First-principles data

r2SCAN meta-GGA gives Ta2W2Ir (I4/mmm) a unit cell volume of 163.9 Å³ and a number of atoms in the cell of 10.